DFT results

ScTi2Sn [Cmcm]
functional: r²SCAN
resistivity–mean free path product along the worst axis: 117 ×10⁻¹⁶ Ω m²

PbZrGeO5 [C2/c]
functional: r²SCAN
E_hull: 21 meV atom⁻¹
cohesive energy of the solid: 5.74 eV atom⁻¹
calculated density: 6.50 g/cc
ΔE_f with SOC: -2.369 eV atom⁻¹

La3V2N6 [I4/mmm]
functional: r²SCAN
median phonon energy weighted by contribution to the resistivity at 77 K: 16 meV

CoSn4 [P3_121]
functional: r²SCAN
Fermi-level density of states g(E_F) in the presence of SOC: 0.35 per eV per atom

CaCoCH [P4/nmm]
functional: HSE
calculated band gap: 0.00 eV

1T-SiTe2
functional: r²SCAN+rVV10
bulk modulus: 33 GPa

C4H8CdF4MoN2O4 [P3221]
functional: r²SCAN+rVV10
Pugh ratio (K/G): 2.16
longitudinal elastic wave velocity (v_l): 3.80 km s⁻¹
transverse elastic wave velocity v_t: 2.03 km s⁻¹
average speed of sound: 2.27 km s⁻¹
Debye temperature T_D: 310 K
theoretical minimum κ_L: 0.92 W m⁻¹ K⁻¹

Sr2NbO4 [I4/mmm]
functional: HSE
density of states within about 0.2 eV of the Fermi energy: 0.285 states/eV per atom
isotropic shear modulus μ (Hill approximation): 60.65 GPa
Young's modulus (Voigt–Reuss–Hill average): 158.4 GPa
elastic stiffness constant C11: 254.5 GPa
elastic stiffness constant C12: 46.57 GPa
elastic stiffness constant C13: 96.22 GPa

CoRuIr2 [I4/mmm]
functional: r²SCAN
interband ε_2 at 3 eV: 21
interband ε_2 at 5 eV: 7.4

Ba2CeNiO5 [Cmc2_1]
functional: r²SCAN+U shifted to the HSE06 gap
photon energy hν at the 1 per micron onset of direct absorption: 3.51 eV
calculated excess of the optical onset over the energy gap: 0.48 eV
photon energy hν at the 10 per micron onset of direct absorption: 4.18 eV
direct absorption coefficient at 589 nm: 0.00 per μm
ideal solar cell efficiency for a 0.5 μm thick absorber with direct absorption only: 2.3 %

Ba2CaAsO6 [Fm-3m]
functional: r²SCAN
ΔE_f: -2.49 eV atom⁻¹

BN [P-6m2], holes
functional: HSE06 + spin-orbit coupling
peak relaxation-time-normalized power factor at 300 K: 27 ×10¹⁰ W/(m K² s)
peak relaxation-time-normalized power factor at 600 K: 59 ×10¹⁰ W/(m K² s)
peak relaxation-time-normalized power factor at 900 K: 91 ×10¹⁰ W/(m K² s)